Simulation summary

| Crystal | Space group | System | Theory | Remark | Result |
|---|---|---|---|---|---|
| V2S3 (vanadium(III) sulfide) | P21/m | (10-1) surface plane, S termination above S and V | r²SCAN | - | specific surface energy 0.28 J/m2 |
| SnAl2MnO6 | R3 | - | GAM | - | mean atomic volume 10.4 Å^3/atom |
| MgSiP2 (magnesium silicon phosphide) | Pna21 | Mn atom occupying a Mg lattice site | r2SCAN with HSE06 band edges | further charges may be stable | unpaired electron number in the q = 0 state 5; unpaired electron number in the q = -1 state 4 |
| film of face-centered cubic Pb(100) on orthorhombic SiS2(010) | - | - | r2SCAN+rVV10 with HSE06 band edges | this method failed a lab check: a barrier's change between two metals on one substrate | E_c − E_F at the interface 0.828 eV; E_F − E_v at the interface 3.05 eV |